Calculations on orthorhombic Sr₆NiZn intermetallic (Amm2, no. 38) with DFT (r2SCAN) yield a maximum ρλ over the transport axes of 37.9 ×10⁻¹⁶ Ω m².

Calculations on tetragonal CaNi₄Ga₄ intermetallic (P4₂/nmc, no. 137) with DFT (r2SCAN) yield a number of electrons in occupied 3d states per Ni atom of 8.9, a Ni 3d-band center vs. EF (occupied states) of -1.95 eV, a number of electrons in occupied 4s states per Ga atom of 1.2, a Ga 4s-band center vs. EF (occupied states) of -7.01 eV, a number of electrons in occupied 4p states per Ga atom of 2.5 and a Ga 4p-band center vs. EF (occupied states) of -3.61 eV.

Calculations on rhombohedral NaBi₂FeO₆ (sodium bismuth iron oxide) (R3, no. 146) with r2SCAN+U+rVV10 yield a formation energy per atom of -1.4 eV per atom.

Calculations on orthorhombic La₄RhGa₃ intermetallic (Pmm2, no. 25) with DFT (r2SCAN) yield an elastic modulus c11 of 72.6 GPa, an elastic modulus c12 of 41.1 GPa, an elastic modulus c13 of 47.8 GPa, an elastic modulus c22 of 81.0 GPa, an elastic modulus c23 of 45.7 GPa and an elastic modulus c33 of 86.5 GPa.

With DFT (r2SCAN), we obtain for orthorhombic TbMoB₄ (terbium molybdenum boride) (Pbam, no. 55) (evaluated at temperature T = 300 K) a lattice component of thermal conductivity (κl) of 33 W/m-K, a phonon thermal conductivity of the isotopically pure crystal of 35 W/m-K, a lattice thermal conductivity at a grain size of 100 nm of 11 W/m-K, a lattice heat diffusivity of 13 mm²/s, a ρc_v of 2.56 MJ/(m³ K) and an anharmonic phonon linewidth as a percentage of phonon frequency (weighted by heat capacity) of 0.37.

With hybrid DFT (HSE06), we obtain for monoclinic Zn₄LuY₃P₄O₄ (Pm, no. 6) a calculated band gap Eg of 2.0 eV.

When PbCl2 (Pnma) is measured, the cohesive energy is 797.8 kJ/mol, or 2.756 eV per atom (standard enthalpy of atomisation at 298 K), the density is 5.85 g/cm³ (293 K) and the formation enthalpy is -85.9 kcal/mol (single crystal, 298 K, emf). With r2SCAN+rVV10, we obtain for cotunnite (PbCl2) (Pnma) a convex hull distance ΔE_hull of 16 meV/atom, a cohesive energy of 3.36 eV per atom, a ρ_calc of 5.89 g/cc and a formation energy E_f calculated with spin–orbit coupling (SOC) of -1.340 eV per atom.

Calculations on the Ba₂SnO₄(001)/Ge₂As₂Te₅(0001) interface with r2SCAN+rVV10 yield a separation work of 0.342 J/m2, a shortest nearest-neighbour distance across the interface of 3.17 angstrom and an interface dipole potential step ΔV of -0.709 eV.

Calculations on hexagonal Ca₃MnN₃ (calcium manganese nitride) (P6₃/m, no. 176) with r2SCAN+U and HSE06 yield an ε∞ of 6.02, an ionic contribution to the dielectric constant of 9.16, a refractive index n of 2.45, an optical anisotropy Δn of 0.270, a normal-incidence reflectivity from ε∞ of 0.177 and an electronic polarizability of 16.6 Å³ per formula unit.

With hybrid DFT (HSE06), we obtain for a selenium atom occupying a phosphorus lattice site (SeP) in rhombohedral La₈P₃NS₃ (R3̄m, no. 166) (1 in every 6 substituted) an electronic density of states near the Fermi level (within about 0.4 eV) of 0.526 states/eV per atom.

Calculations on the (1 0 0) surface of orthorhombic Co₃Pt₃Ni₂ intermetallic (Immm, no. 71) (9.1 Å thick film) with DFT (LDA) yield a work function Φ of 5.0 eV.

With r2SCAN+rVV10, we obtain for a-In₁₅.₆Ga₁₀.₂Sn₉Zn₄.₃O₆₀.₉ (remark: a learned potential made the glass) a volumetric mass density of 6.364 g/cc, an E of 109.125 GPa, a mean cation coordination number of 5.327, an average bond length d_avg of 2.064 angstrom and a formation energy relative to the pure elements of -1.816 eV per atom.

With hybrid DFT (HSE06), we obtain for Ba6Al2O8(O2) (I4/m) a calculated minimum direct band gap of 4.01 eV.

With DFT (r2SCAN), we obtain for tetragonal Cr₂MnNi₉ intermetallic (P4/mmm, no. 123) a density of electronic states at εF of 1.04 per eV per atom.

Calculations on a sheet of Pb2GeBr6 (P-31m) (1 layer) with hybrid DFT (HSE06) (remark: doubtful: it includes the strain energy of another functional's geometry) yield a formation energy per atom of -0.9 eV per atom.

With SCAN, we obtain for hexagonal Y₅Pb₃ intermetallic (P6₃/mcm, no. 193) an average volume per atom of 29 Å^3/atom.

Calculations on the (112̄0) surface of rhombohedral ZnMoF₆ (zinc molybdenum fluoride) (R3̄, no. 148) (13.0 Å thick film) with HSE12s yield a largest atomic spin magnetic moment of 1.301 μB.

Calculations on tetragonal Pd₄PtZn₅ intermetallic (P4/mmm, no. 123) with DFT (r2SCAN) yield a Re εr at 633 nm wavelength of -5.9 and an imaginary relative permittivity (2nk) at 633 nm of 11.

With DFT (r2SCAN), we obtain for CuInSn2 (R3m) a maximum ρλ over the transport axes of 14.9 ×10⁻¹⁶ Ω m².

Calculations on pilsenite (Bi₄Te₃) with DFT (LDA) yield a formation energy per atom of -0.2 eV per atom.

With AFQMC on cohesion (with the RPA's size correction), we obtain for KNaCdO2 (C2/c) an AFQMC cohesive energy of 3.05 eV per atom and a correlation fraction of the cohesive energy (E_coh^corr/E_coh) of 50.4 %.

Calculations on Ba2PtZn7 (P-4m2) with DFT (r2SCAN) yield a R at λ = 450 nm of 60 %, a R at λ = 550 nm of 62 %, a R at λ = 633 nm of 66 % and a R at λ = 650 nm of 68 %.

With r2SCAN+rVV10 shifted to the HSE06 gap, we obtain for monoclinic NbS₃ (niobium trisulfide) (P2₁/c, no. 14) a RI (long-wavelength limit) of 3.11, an ε∞ of 9.67, an index of refraction at 589 nm of 3.44, a zero-frequency electronic birefringence Δn(0) of 0.487, a refractive-index anisotropy at 589 nm of 1.092 and a direct absorption onset at α = 1 μm⁻¹ of 1.40 eV.

With DFT (r2SCAN), we obtain for Rh2IrZn5 (I4/mmm) a volume-normalised absorption cross-section of a small spherical particle in water over 400–700 nm of 19 μm²/μm³ and a volume-normalised absorption cross-section of a small spherical particle in water over 700–1350 nm of 5.2 μm²/μm³.

With r2SCAN+rVV10, we obtain for Zr(0001)/SrO(001) (remark: this method failed a lab check: a work of adhesion's change between two substrates) an ideal work of separation (W_sep) of 1.33 J/m2, a work of adhesion Wad (at most 2γ_metal) of 1.33 J/m2 and a contact angle of 109 deg.

Calculations on hexagonal YCl₃O₁₂ (P6₃/m, no. 176) with DFT (r2SCAN) yield a r.m.s. amplitude of thermal vibration of Y along the c-axis at T = 298 K of 0.092 angstrom, an Y RMS displacement ⊥ c at 298 K of 0.124 angstrom, a r.m.s. amplitude of thermal vibration of Cl along the c-axis at T = 298 K of 0.123 angstrom, a Cl RMS displacement ⊥ c at 298 K of 0.120 angstrom, a r.m.s. amplitude of thermal vibration of O along the c-axis at T = 298 K of 0.170 angstrom and an O RMS displacement ⊥ c at 298 K of 0.161 angstrom.

Calculations on holes in YIr4B4 (P42/n) with r2SCAN + SOC (remark: The undoped crystal's own electrons and holes change the coefficient by 10 μV/K or more up to 10²¹ per cm³ at 300 K, up to 10²¹ at 600 K and up to 10²¹ at 900 K, and the second set's often at heavier doping and lower temperature too. Those values hang on the overlap, and on giving electrons and holes the same relaxation time. r2SCAN can close a real gap. HSE06 gives these bands no gap) yield a (S²σ/τ)_max at T = 300 K of 0.82 ×10¹⁰ W/(m K² s), a (S²σ/τ)_max at T = 600 K of 1.0 ×10¹⁰ W/(m K² s) and a (S²σ/τ)_max at T = 900 K of 1.6 ×10¹⁰ W/(m K² s).

Calculations on a potassium vacancy (VK) in tetragonal KAgO (potassium silver oxide) (I4/mmm, no. 139) (at the chemical potential limit most favorable to the defect) with r2SCAN with HSE06 band edges (remark: further charges may be stable) yield a formation energy at the VBM for charge state 0 of 2.07 eV and a formation energy at the VBM for charge state -1 of 2.91 eV.

With DFT (r2SCAN), we obtain for the (1 0 0) surface of cubic MnN (manganese mononitride) (F4̄3m, no. 216) (outermost layer Mn, subsurface N and, on the other side, outermost layer N, subsurface Mn) an average surface energy of the two slab faces of 2.15 J/m2 and an average tensile surface stress (τ11 + τ22)/2 of 0.4 N/m.

With DFT (r2SCAN), we obtain for calcium metaborate-I a Vzz at the Ca nucleus of -2.30 ×10²¹ V/m², an asymmetry parameter of the electric field gradient at Ca of 0.24, a Ca quadrupolar coupling magnitude of 2.27 MHz, a highest nuclear quadrupole resonance frequency of calcium of 0.484 MHz, a Vzz at the B nucleus of 2.58 ×10²¹ V/m² and an asymmetry parameter of the electric field gradient at B of 0.54.

Calculations on trigonal YMgNi₂Ga₂ intermetallic (P3̄m1, no. 164) with DFT (r2SCAN) yield a calculated band gap Eg of 0.0 eV.

With DFT (r2SCAN), we obtain for rhombohedral ScV₆Sn₄ intermetallic (R3̄m, no. 166) a dNN(V–V) of 2.53 angstrom, a nearest-neighbour bond length d(V–Sn) of 2.76 angstrom and a nearest-neighbour bond length d(Sc–Sn) of 2.80 angstrom.